DFT results

Within r²SCAN+rVV10, C20H20N4 [P-1] is found to have a distance to the next valence band of 0.18 eV. RuKRb₂O₄ [C2] was studied in r²SCAN, where its hole mass (along b) equals 10 m_e, its hole mass (at 6° from a) equals 15 m_e and its hole mass (at 6° from the normal to the ab plane) equals 21 m_e. LiV2O5 [Pnma] was studied in r²SCAN+U, where its gap slope with pressure equals -4.0 meV/GPa, its computed gap slope with log volume equals 0.28 eV, its computed least direct gap slope with log volume equals 0.24 eV, its log moment slope with log volume equals 0.07 and its hydrostatic bulk modulus equals 68.8 GPa. a Ti₂Pd₃ contact on Ge(110) was studied in r²SCAN with HSE06 band edges (remark: this method failed its lab check), where its electron barrier equals 0.54 eV and its hole barrier equals 0.11 eV. CoW₆Ta [P4/mmm] was studied in HSE, where its net moment equals 0.3 μB/atom. kalicinite (potassium acid carbonate) was studied in r²SCAN+rVV10, where its bulk over shear modulus equals 2.60, its longitudinal sound speed equals 4.49 km/s, its transverse sound speed equals 2.26 km/s, its mean sound speed equals 2.54 km/s, its Debye temperature equals 329 K and its minimum lattice thermal conductivity equals 0.95 W/(m K). ordered K₀.₅Li₀.₅BeF₃ [C2/c] was studied in HSE, where its computed band gap equals 10.1 eV. Within r²SCAN, In₅Sb [Cmmm] is found to have an energy of formation of 0.0 eV/atom. Within HSE06+SOC, free holes in CdIn₂Se₄ (cadmium indium selenide) [I4̄2m] is found to have a highest power factor over relaxation time (300 K) of 7.8 ×10¹⁰ W/(m K² s), a highest power factor over relaxation time (600 K) of 27 ×10¹⁰ W/(m K² s) and a highest power factor over relaxation time (900 K) of 49 ×10¹⁰ W/(m K² s). CrNdGe₃ [P6₃/mmc] was studied in r²SCAN, where its colour CIELAB (L*) equals 79, its colour CIELAB (a*) equals -2, its colour CIELAB (b*) equals 1 and its colour CIELAB (C*) equals 2. amorphous Hf85Si10Ta5 oxide was studied in r²SCAN+rVV10 (remark: a learned potential made the glass), where its density equals 8.91 g/cm³. Within r²SCAN shifted to the HSE06 gap, TlTiSbO6 [P312] is found to have a refractive index at long wavelengths of 2.21, an electronic permittivity of 4.90, a refractive index at 589 nm of 2.31, a birefringence at long wavelengths of 0.084, a birefringence at 589 nm of 0.081 and a Abbe number of 17. A (112̄0)-oriented surface of ScS (scandium monosulphide) [P6₃/mmc] (3.6-Å-thick slab) was studied in r²SCAN, where its surface energy equals 0.9 J/m2. In2GaPAs2 [Imm2] was studied in MACE-MPA-0 (machine-learned potential) (remark: without LO-TO splitting), where its top optical phonon equals 309 cm-1. Within r²SCAN with HSE06 band edges, F on S's site in Zn2SeS [P-4m2] (in the growth that favours it most) is found to have a formation energy with Fermi level in mid gap of 1.03 eV. Within GGA-PBEsol, ordered Sn₀.₇₅Ge₀.₂₅O₂ [Immm] ((001) biaxial strain, ε = -2.4%) is found to have an onset of strong absorption (10 per μm) of 3.706 eV, a reflectance at 589 nm of 14.38 %, a refractive index at 589 nm of 2.221, an extinction coefficient at 589 nm of 0.030, a refractive index at 193 nm of 2.353 and an extinction coefficient at 193 nm of 0.645. Within r²SCAN, HoRu2Ge2 [I4/mmm] is found to have an interband ε2 (0.5 eV) of 29, an interband ε2 (0.75 eV) of 35, an interband ε2 (1 eV) of 19, an interband ε2 (1.25 eV) of 13, an interband ε2 (1.5 eV) of 10 and an interband ε2 (2 eV) of 16. CdAgK₂Cl₅ [Cmc2₁] was studied in r²SCAN+rVV10 shifted to the HSE06 gap, where its onset of direct absorption at 1 per μm equals 4.18 eV, its computed onset above band gap equals 0.52 eV, its onset of direct absorption at 10 per μm equals 5.40 eV, its direct absorption at 589 nm equals 0.00 per μm and its efficiency of an ideal solar cell 0.5 μm thick by direct absorption equals 0.2 %. TaV₄C₅ [I4/m] was studied in GGA-PBEsol, where its volume equals 9 Å³/atom. Within DD-RSH-CAM, Ni replacing Zr in ZrO₂ (zirconium(IV) oxide) [P4₂/nmc] is found to have a transition level above valence band (-1/-2) of 2.00 eV and a transition level below conduction band (-1/-2) of 4.66 eV. MnAgOSe [P4/nmm] was studied in r²SCAN, where its interband ε2 (0.5 eV) equals 35, its interband ε2 (0.75 eV) equals 15, its interband ε2 (1 eV) equals 6.5, its interband ε2 (1.25 eV) equals 3.5, its interband ε2 (1.5 eV) equals 2.4 and its interband ε2 (2 eV) equals 0.28. Nb replacing La in glassy La₂O₃ (site-to-site average) was studied in HSE (remark: this method missed its lab check; a learned potential made the glass; only 1 of 6 sites gave a value), where its vertical level above valence band (charge 0 to -1) equals 4.68 eV and its vertical level below conduction band (charge 0 to -1) equals 0.24 eV. Co₅FeGe₃ [P6₃/mcm] was studied in r²SCAN, where its shear modulus equals 57 GPa and its Young's modulus equals 155 GPa. Within r²SCAN, ordered Sr₀.₅Ca₀.₅Ni₂ [F4̄3m] is found to have a log moment slope with log volume of 5.57 and a hydrostatic bulk modulus of 90.3 GPa.